Calculated properties

Compound & Space group & Functional & Result \\
\hline
NaCl-type AlP & - & PET-OMAD-S (machine-learned potential) & unit cell volume 127.0 Å³; number of formula units Z 4 \\
Mo3B2 & P4/mbm & DFT-PBEsol & unit cell volume (10 atoms) 112.1 Å³ \\
V2Ru3Zn & P4/mmm & DFT-r2SCAN & unit cell volume 80.19 Å³; number of formula units Z 1 \\
PtAg2 & I4/mmm & DFT-r2SCAN & unit cell volume 98.57 Å³; number of formula units Z 2 \\
Ca2YGaTe5 & Cmc2_1 & r2SCAN+rVV10 & unit cell volume (36 atoms) 1115 Å³ \\
Hf6NiBi2 & P-62m & DFT-PBEsol & unit cell volume 187.0 Å³; number of formula units Z 1 \\
Cs2NiO3 & Cmcm & DFT-HSE06 & unit cell volume 544.1 Å³; number of atoms in the cell 24 \\
Ta2NbRu3 & P4/mmm & DFT-r2SCAN & unit cell volume (Z = 1) 95.63 Å³ \\
Al2PAs & P3m1 & PET-MAD-S 1.6 (machine-learned potential) & unit cell volume 86.92 Å³; number of formula units Z 1 \\
β-Bi2Pd & - & DFT (LDA) & unit cell volume (Z = 2) 140.6 Å³ \\
Y5ScN6 & C2/m & DFT-PBEsol & unit cell volume 331.1 Å³; number of formula units Z 2 \\
CaTiP2O6 & P2_1 & r2SCAN+U & unit cell volume 1030 Å³; number of atoms in the cell 80 \\
ScAuNiGa & P6_3mc & DFT-PBEsol & unit cell volume 127.5 Å³; number of atoms in the cell 8; volume per atom 15.94 Å³ \\
B2 AuZn & Pm-3m & DFT-PBEsol & unit cell volume 30.65 Å³; number of atoms in the cell 2 \\
U2OsC2 & I4/mmm & DFT-r2SCAN & unit cell volume 150.3 Å³; number of atoms in the cell 10 \\
CrPt2In & P4/mmm & DFT-r2SCAN & unit cell volume 65.06 Å³; number of atoms in the cell 4 \\
ZnSnAsP & Cc & DFT-r2SCAN & unit cell volume (16 atoms) 382.3 Å³; volume per atom 23.89 Å³ \\
Na & Im-3m & MACE-MPA-0 (machine-learned potential) & unit cell volume 73.23 Å³; number of atoms in the cell 2 \\
Na2TiS3 & C2/m & DFT-HSE06 & unit cell volume 468.2 Å³; number of atoms in the cell 24 \\
GeSi4C & Cm & r2SCAN+SOC & unit cell volume (Z = 2) 201.3 Å³ \\
Sr3Zn6AsP2Sb3 & P31m & revPBE & unit cell volume (15 atoms) 385.0 Å³; volume per atom 25.67 Å³ \\
HfPtVS6 & P-31m & r2SCAN+D3(BJ) & unit cell volume (18 atoms) 356.8 Å³ \\
HfSnO4 & P4/nbm & PET-OMAD-S (machine-learned potential) & unit cell volume 132.7 Å³; number of atoms in the cell 12 \\
beta-Nb2N & P-31m & PET-OMat-S (machine-learned potential) & unit cell volume (9 atoms) 124.2 Å³ \\